DFT results

Q: What does DFT (r2SCAN) give for orthorhombic BeCN2 (space group No. 33)?
A: The unit cell volume is 98.24 Å³ and the number of atoms in the cell is 16.

Task: estimate the DFT (r2SCAN) result for hexagonal CuMoO3 (space group No. 187).
Answer: volume of the conventional unit cell (Z = 1) 78.45 Å³ and volume per atom 15.69 Å³

Q: What does SevenNet-l3i5 (machine-learned potential) give for monoclinic K2Lu4TaNbO12 (space group No. 8)?
A: The unit cell volume (40 atoms) is 548.5 Å³.

Q: What does DFT (r2SCAN) give for tetragonal Li5CuBi2 (space group No. 115)?
A: The unit cell volume is 143.7 Å³, the number of formula units Z is 1 and the volume per atom is 17.96 Å³.

Task: estimate the r2SCAN+U result for rhombohedral NiMn(CO3)2 (space group No. 148).
Answer: unit-cell volume (hexagonal axes) 289.8 Å³ and number of formula units Z 3

Task: estimate the DFT-PBE result for tetragonal In3GaP2As2 (space group No. 115).
Answer: unit-cell volume 212.5 Å³ and number of formula units Z 1

Task: estimate the rev-vdW-DF2 result for trigonal GeSc2Sb2Te7 (space group No. 164).
Answer: unit cell volume 366.4 Å³, number of atoms in the cell 12 and volume per atom 30.53 Å³

Task: estimate the DFT (r2SCAN) result for ZnAlB (space group P-3m1).
Answer: unit-cell volume 72.12 Å³, number of formula units Z 2 and volume per atom 12.02 Å³

Task: estimate the rVV10 result for cubic arsenic dioxide (AsO2) (space group No. 229).
Answer: cell volume (Z = 12) 442.1 Å³ and volume per atom 12.28 Å³

Q: What does DFT (r2SCAN) give for Mg2Pb3Se4Te (space group Imm2)?
A: The volume of the unit cell is 704.5 Å³ and the number of formula units Z is 2.

Q: What does DFT-PBEsol give for cubic lead titanium oxide (space group No. 221)?
A: The unit-cell volume (5 atoms) is 60.15 Å³.

Task: estimate the DFT (r2SCAN) result for Ta4Al23 (space group P63/mmc).
Answer: unit-cell volume (Z = 2) 924.6 Å³